Simulation summary

crystal, symmetry, system, theory, remark, result
triclinic Ti3HfO8, "P-1, no. 2", "oxygen self-interstitial, at the allowed chemical potentials that minimize its formation energy", r²SCAN with HSE06 band edges, -, defect formation energy at mid-gap 3.06 eV
rhombohedral VInMg2O6, "R3, no. 146", -, r²SCAN shifted to the HSE06 gap, -, ordinary index n_o at 589 nm (E ⊥ c) 2.35; refractive index for 589 nm light polarised parallel to the c-axis 2.23
NaLaAuP, F-43m, -, PET-OMat-S (machine-learned potential), -, "min. optical phonon freq. at Γ (imag. as negative) 81.13 cm⁻¹; κ_l,avg (300 K) 1.061 W m⁻¹ K⁻¹; lattice thermal conductivity (κ_xx + κ_yy + κ_zz)/3 at 300 K with one isotope per element 1.061 W m⁻¹ K⁻¹"
tetragonal Ru5TaTi4, "P4/mmm, no. 123", -, DFT (r2SCAN), -, DOS at the Fermi level (SOC included) 0.30 per eV per atom; spin-orbit-corrected cohesive energy E_coh 6.42 eV atom⁻¹
orthorhombic AuCuRhSc, "Pmmm, no. 47", -, DFT (r2SCAN), -, ⟨q_Bader⟩(Sc) 1.63 e; ⟨q_Bader⟩(Rh) -0.71 e; ⟨q_Bader⟩(Cu) -0.01 e; ⟨q_Bader⟩(Au) -0.91 e
ScGaAl2O6, Pna21, (112) surface, DFT (r2SCAN), -, surface energy 1.48 J m⁻²
VB3, R-3m, spin-orbit: if heavy, r²SCAN with the coupling to phonons, -, "γ (r2SCAN, with SOC correction if any) 4.73 mJ/(mol K²)"
Sr2In2Sn3, C2/m, -, DFT (r2SCAN), -, DOS at the Fermi level (SOC included) 0.38 per eV per atom
Ca3Ag2Si, P4/mmm, -, DFT-PBEsol, -, calculated E_gap 0.00 eV
rhombohedral ZrPbO3, "R-3, no. 148", hole carriers, HSE06 + spin-orbit coupling, -, (PF/τ)_max (300 K) 4.2 ×10¹⁰ W/(m K² s); (PF/τ)_max (600 K) 12 ×10¹⁰ W/(m K² s); (PF/τ)_max (900 K) 21 ×10¹⁰ W/(m K² s)
tetragonal GaCuCaGe2, "I-4m2, no. 119", -, DFT (r2SCAN), -, optical reflectivity R at 450 nm 57 %; optical reflectivity R at 550 nm 57 %; optical reflectivity R at 633 nm 49 %; optical reflectivity R at 650 nm 49 %
"cubic ZnSe (110)/tetragonal BaTiO3 (110) junction, fit 3", -, -, r²SCAN+rVV10, -, ideal work of separation 0.783 J m⁻²; shortest interatomic distance across the interface 1.94 Å
monoclinic C7H17CoF3N5O6S, "P21, no. 4", -, r²SCAN+rVV10, -, principal EFG component V_zz at the Co site 3.25 ×10²¹ V/m²; EFG asymmetry (Co) 0.66; Co quadrupolar coupling constant C_Q (absolute value) 33.0 MHz; highest nuclear quadrupole resonance frequency of cobalt 6.75 MHz; principal EFG component V_zz at the S site 2.73 ×10²¹ V/m²; EFG asymmetry (S) 0.40
orthorhombic VNbB4, "Pmmm, no. 47", "(1,1) superlattice", LDA (VWN), -, N(E) within ~0.4 eV of E_F 0.419 states/eV per atom
tetragonal BaS3, "P-421m, no. 113", "bromine incorporated on the sulfur sublattice, 4e site (0.18, 0.68, 0.48)", hybrid DFT (HSE06), -, (+1/0) level relative to the valence band maximum 0.55 eV; (+1/0) level's depth below the conduction band minimum 1.92 eV; (0/-1) level relative to the valence band maximum 1.21 eV; (0/-1) level's depth below the conduction band minimum 1.26 eV
NaYSiS4, P21, -, DFT (r2SCAN), -, conduction-band effective mass 1.60 mₑ
La2Ni4ZnGa3, P-4m2, +1.2% uniaxial strain along [110], DFT (r2SCAN), -, lattice parameter a 4.225 Å; c 9.675 Å; D_calc 7.570 g/cm3; average nearest-neighbor distance ⟨d_NN⟩ 2.573 Å; shortest bond length from Zn to its first coordination sphere 2.458 Å; d_max from Zn to its first coordination shell 2.458 Å
tetragonal MoPaGaO6, "P42nm, no. 102", -, DFT (r2SCAN), -, Mo–O nearest-neighbor distance 1.91 Å; Ga–O nearest-neighbor distance 1.92 Å; Pa–O nearest-neighbor distance 2.13 Å
CrCu4In, F-43m, -, PBEsol+DMFT, -, highest long-lived on-site d-electron moment in the paramagnetic (PM) phase 4.208 Bohr magnetons; maximum equal-time d-shell moment 4.312 Bohr magnetons
monoclinic K4W2O6S2·3H2O, "C2/c, no. 15", -, DFT (r2SCAN), -, electron effective mass along the b axis 2.6 mₑ; m_e* along a 4.4 mₑ
cubic AlFe2Si, "Pm-3m, no. 221", -, DFT (r2SCAN), -, density of states at the Fermi level 0.65 per eV per atom
orthorhombic Ga12Ru3Fe, "Amm2, no. 38", -, HISS, -, min. optical phonon freq. at Γ (imag. as negative) 74.73 cm⁻¹
WZ GaAs, -, gallium self-interstitial, hybrid DFT (HSE06), further charges may be stable, (+1/0) level relative to the valence band maximum 1.34 eV; (+1/0) level's depth below the conduction band minimum 0.00 eV
tetragonal PtPd2Se3, "P42/mbc, no. 135", -, hybrid DFT (HSE06), -, calculated lowest direct bandgap 1.04 eV
film of Co (0001) on B-terminated VB2 (0001), -, -, r²SCAN+rVV10, -, vertical distance across the interface 1.68 Å
PtZnSn, F-43m, -, DFT (r2SCAN), -, total magnetic moment per atom 0.00 μB per atom
InAs, -, hole carriers, HSE06 + spin-orbit coupling, -, Seebeck coefficient α for a doping density of 1e+18/cm³ at 900 K -82 uV/K; Seebeck coefficient α for a doping density of 1e+19/cm³ at 900 K 340 uV/K; Seebeck coefficient α for a doping density of 1e+20/cm³ at 900 K 234 uV/K; Seebeck coefficient α for a doping density of 1e+21/cm³ at 900 K 105 uV/K
monoclinic Ca2Ba3Ge2N6, "C2/m, no. 12", -, DFT (r2SCAN), -, K_0 80 GPa
orthorhombic Ti2CaO5, "Pbam, no. 55", "nickel incorporated on the titanium sublattice, 4h position, fractional coordinates 0.12, 0.64, 0.5", r²SCAN with HSE06 band edges, further charges may be stable, (+3/+2) level relative to the valence band maximum 0.77 eV; (+3/+2) level's depth below the conduction band minimum 3.53 eV; (+2/+1) level relative to the valence band maximum 0.80 eV; (+2/+1) level's depth below the conduction band minimum 3.49 eV; (+1/0) level relative to the valence band maximum 1.02 eV; (+1/0) level's depth below the conduction band minimum 3.27 eV
orthorhombic ZrCa2O4, "Pbam, no. 55", promethium incorporated on the calcium sublattice, r²SCAN with HSE06 band edges, further charges may be stable, full width at half maximum of the emission band at 300 K for hole capture at charge 0 0.64 eV
trigonal Ga6Cu3Co(11-20), "P3m1, no. 156", -, DFT (r2SCAN), "on (11−20), N next to Co and Ga, H to Co", activation barrier E_a for NH3(ads) dissociation calculated with the r2SCAN functional 1.30 eV; kinetic barrier to dissociative adsorption of NH3 gas with the r2SCAN meta-GGA 0.70 eV; energy of the NH3 dissociation transition state with the r2SCAN functional 0.7 eV
orthorhombic Cu2NiMg3, "Cmmm, no. 65", -, DFT (r2SCAN), -, free-carrier plasma energy without interband screening 7.08 eV; minimum unscreened ħω_p over polarizations 6.86 eV; lowest bulk plasmon energy 13.76 eV; LSPR quality factor −ε′/ε″ (λ = 633 nm) 0.52; solar-weighted absorptance of an optically thick sample 24 %; daylight transmission at 10 nm thickness 20 %